Crystal	Space group	Case	Method	Linear specific heat coefficient γ [mJ/(mol K²)]
orthorhombic Ti-Mo compound Ti5Mo	Cmmm	-	PBEsol+DMFT	22.998
NbCrB2	Pm	-	PBEsol+DMFT	6.116
hexagonal ReFeGe (rhenium iron germanide)	P6_3/mmc	cell parameters taken from MnFeGe	PBEsol+DMFT	16.014
orthorhombic Mn-Co-Al compound Mn4Co3Al	Immm	-	PBEsol+DMFT	136.56
orthorhombic Ir-Co-Ni compound IrCo3Ni2	Amm2	-	PBEsol+DMFT	113.88
tetragonal Ti-Zr-Zn compound TiZr2Zn3	P4/mmm	-	PBEsol+DMFT	3.096
tetragonal MgCaRh2Ge2 (magnesium calcium rhodium germanide)	P4mm	-	PBEsol+DMFT	6.876
tetragonal CaNi4AsP2	P4/mmm	-	PBEsol+DMFT	13.808